* Hf$_2$TlC MAX phase, +3% [0001] uniaxial strain: DFT (LDA) density of states N(E) averaged over approximately E$_F$ ± 0.2 eV 0.249 states/eV per atom
* Sb3Se2 (R-3m), on the lattice of Sb3Te2: MGGAC density of states N(E) averaged over approximately E$_F$ ± 0.2 eV 0.771 states/eV per atom
* Ti2Mo2CN (Imm2), (010) surface, 6.3 Å film: DFT (PBEsol) density of states N(E) averaged over approximately E$_F$ ± 0.2 eV 0.953 states/eV per atom
* BaAuSn, (100)-cut slab, slab thickness of about 10 Å, surface indexed in the ordered cell: DFT (PBEsol) density of states N(E) averaged over approximately E$_F$ ± 0.2 eV 0.455 states/eV per atom